crystal & space group & method & result \\
\hline
Mg3CuZn2O6 & P3m1, trigonal & DFT-PBEsol & volume of the unit cell 140.7 Å³; number of atoms in the cell 12 \\
CsSrRu4As4 & P4/mmm & DFT (r2SCAN) & volume of the unit cell 222.4 Å³; number of atoms in the cell 10 \\
Si5Ge3 & P-43m & MACE-MPA-0 (machine-learned potential) & volume of the unit cell 171.0 Å³; number of atoms in the cell 8; volume per atom 21.38 Å³ \\
Na2CdSiO4 & Pc & DFT (r2SCAN) & volume of the unit cell (16 atoms) 219.5 Å³ \\